Computed values

1. BaBePH in P3m1: r2SCAN meta-GGA volume of the unit cell 69.64 Å³, number of formula units Z 1
2. Zr2Nb2C3 in C2/m: GGA-PBEsol volume of the unit cell 187.7 Å³, number of atoms in the cell 14